Compound & Space group & Functional & Result \\
\hline
PbTe & P63/mmc & DFT-PBE & unit cell volume (Z = 2) 143.9 Å³ \\
SiSe2 & Pa-3 & MACE-MPA-0 (machine-learned potential) & unit-cell volume (Z = 4) 243.4 Å³ \\
O7Se2W & P1 & r2SCAN+rVV10 & unit-cell volume 139.7 Å³; number of atoms in the cell 10 \\
HfZrC2 & C2/m & WC & unit cell volume 201.1 Å³; number of atoms in the cell 16; volume per atom 12.57 Å³ \\
CrNb11 & Cmmm & GFN1-xTB (tight binding) & cell volume (Z = 2) 435.8 Å³ \\
Hf23N12Pt & Pmm2 & DFT-r2SCAN & volume of the unit cell 550.4 Å³; number of formula units Z 1 \\
Ge3Si4Sn & Pm & GFN1-xTB (tight binding) & unit cell volume 191.1 Å³; number of formula units Z 1 \\
NaCl-type HLi & - & PET-OMat (a learned potential that was trained on PBE), at its own relaxed structure and not DFT's & unit cell volume (8 atoms) 63.84 Å³ \\